First-principles data

Ba6ClI3Sb2 [C2/m, No. 12] by r2SCAN+rVV10 -> quadrupole coupling size (Cl) 3.66 MHz, highest NQR line (Cl) 1.83 MHz
BaCaFe4O7 [Cc, No. 9] by r2SCAN+U -> log moment slope with log volume 0.10, hydrostatic bulk modulus 104 GPa
F7Rb2W [Pmn2_1, No. 31] by r2SCAN+U -> energy above hull 0.0 meV/atom, density 4.43 g/cm³
CuGeO3 [C2/m], at 300 K by r2SCAN+rVV10 -> lattice thermal conductivity 13 W/(m K), isotopically pure lattice thermal conductivity 13 W/(m K), lattice thermal conductivity in 100 nm grains 8.5 W/(m K), lattice thermal diffusivity 4.7 mm²/s, isochoric heat capacity 2.71 MJ/(m³ K), heat capacity weighted anharmonic linewidth percent of frequency 1.3
Cd0.067Ge0.933Te [R3m, No. 160], disordered solid solution by r2SCAN+rVV10 (remark: The semilocal gap was 0.08 eV narrower at other k-points than at the end members' valleys, so the gap is too wide by about that) -> formation energy -0.07 eV/atom
Cl9Cs3CuMn2 [C2/m, No. 12] by HSE -> theoretical least direct gap 1.55 eV
TcZr8 [C2/m, No. 12], (201) surface by r²SCAN -> surface energy 1.70 J/m2
MnN3NbZr2 [P4/nmm, No. 129] by a learned potential, on a structure that the potential relaxed and DFT didn't -> volume by a learned potential, on a structure that it relaxed and DFT didn't 11.69 Å³ per atom, formation energy by a learned potential, on a structure that it relaxed and DFT didn't -1.376 eV per atom, energy above rivals by a learned potential, on a structure that it relaxed and DFT didn't 80 meV per atom
NaSr2ReO6 [P21/c] by r²SCAN -> net magnetic moment 0.00 μB/atom
Cu2Cr2O7 [C2/c] by r2SCAN+U -> energy above hull 72 meV/atom, density 4.01 g/cm³
Bi2OY2 [C2/m, No. 12] by r2SCAN+rVV10 -> states at the Fermi level per eV per atom of its element (Y 4d) 0.22, states at the Fermi level per eV per atom of its element (Bi 6s) 0.017, states at the Fermi level per eV per atom of its element (Bi 6p) 0.26, states at the Fermi level per eV per atom of its element (O 2p) 0.016
Ga5Nb2 [P4/mbm, No. 127] by r²SCAN -> resistivity times mean free path along worst axis 23.0 ×10⁻¹⁶ Ω m²